Task: estimate the r2SCAN result for Mn₃Ni₅ in Cmmm, #65.
Answer: volume of the unit cell 183.8 Å³, number of atoms in the cell 16 and volume per atom 11.49 Å³

Task: estimate the optB86b-vdW result for AsBi₂SbSe₂Te₄ in Pm, #6.
Answer: unit cell volume 307.6 Å³ and number of formula units Z 1

Task: estimate the PBE result for Ca₂H₆Os in Fm-3m, #225.
Answer: conventional cell volume 380.4 Å³ and number of atoms in the cell 36

Q: What does PBEsol give for GeN₄SiZn₂ in I-4, #82?
A: The volume of the unit cell is 171.8 Å³ and the number of atoms in the cell is 16.

Task: estimate the r²SCAN+rVV10 result for GeNa₂O₃ in Ama2, #40.
Answer: unit-cell volume 401.8 Å³ and number of atoms in the cell 24

Task: estimate the HSE06 result for Ag₂CdGeS₂Te₂ in C2, #5.
Answer: volume of the conventional unit cell 438.3 Å³ and number of atoms in the cell 16

Q: What does r²SCAN+rVV10 give for In₄Se in I4/m, #87?
A: The volume of the conventional unit cell is 254.3 Å³, the number of atoms in the cell is 10 and the volume per atom is 25.43 Å³.

Q: What does PBE give for rock-salt SeY?
A: The volume of the unit cell is 192.1 Å³, the number of formula units Z is 4 and the volume per atom is 24.01 Å³.

Task: estimate the SevenNet-0 (machine-learned potential) result for NiGe2 in Cmce.
Answer: volume of the unit cell (Z = 8) 367.0 Å³ and volume per atom 15.29 Å³

Q: What does r2SCAN give for rock-salt SSc?
A: The volume of the conventional unit cell is 141.3 Å³ and the number of formula units Z is 4.

Task: estimate the LDA result for CY₂ electride.
Answer: cell volume V (hexagonal axes) 194.9 Å³ and number of atoms in the cell 9

Task: estimate the HSE06 result for Ca₂Cu₁₁Ge₄Zn in I4/mmm, #139.
Answer: cell volume V 551.5 Å³ and number of formula units Z 2

Q: What does MACE-MPA-0 (machine-learned potential) give for Zn4TeSe2O in P-42m?
A: The unit-cell volume is 170.1 Å³ and the number of formula units Z is 1.

Task: estimate the PBEsol+D3 result for Ba₂F₂HgTe₂ in P-4m2, #115.
Answer: cell volume V (Z = 1) 188.5 Å³

Q: What does PBE+U give for LuFeO3 in Cc?
A: The conventional cell volume (60 atoms) is 732.0 Å³.

Q: What does PBEsol give for Fe₃Pt₆Sc₂Zr in C2/m, #12?
A: The unit cell volume (Z = 2) is 358.4 Å³ and the volume per atom is 14.93 Å³.

Q: What does r2SCAN give for AgF₄Na₂ in P2₁/c, #14?
A: The unit cell volume is 188.2 Å³ and the number of formula units Z is 2.

Task: estimate the PBEsol result for CuSScSe in P3m1, #156.
Answer: conventional cell volume (Z = 1) 76.66 Å³

Q: What does r2SCAN give for CoGeN₂ in P6₃/mmc, #194?
A: The volume of the unit cell (8 atoms) is 80.93 Å³ and the volume per atom is 10.12 Å³.

Task: estimate the PET-OMAD-S (machine-learned potential) result for tetragonal WSi2 in I4/mmm.
Answer: unit-cell volume 80.26 Å³ and number of atoms in the cell 6

Task: estimate the r²SCAN+U result for Cu6CoMo4O16 in F-43m.
Answer: cell volume V (108 atoms) 5493 Å³

Task: estimate the HSE06 result for Ge₂Hf₂Ta in P4/mbm, #127.
Answer: conventional cell volume 178.9 Å³ and number of atoms in the cell 10

Task: estimate the r2SCAN result for CeCoSiH in P4/nmm.
Answer: volume of the conventional unit cell (Z = 2) 113.7 Å³

Q: What does r2SCAN give for CoLaSm₂ in Pnma, #62?
A: The cell volume V (Z = 4) is 448.6 Å³ and the volume per atom is 28.04 Å³.